| formula | space group | functional | result |
|---|---|---|---|
| CaMgP2O7 | P-1 | r2SCAN | ratio of bulk to shear moduli (K/G) 1.66; longitudinal sound velocity 6.70 km/s; transverse elastic wave velocity v_t 3.87 km/s; average acoustic velocity 4.30 km/s; Debye temperature T_D 567 K; κ_min 1.6 W/m·K |
| InSn3As | P-42m | r2SCAN+rVV10 | E_f -0.11 eV atom⁻¹ |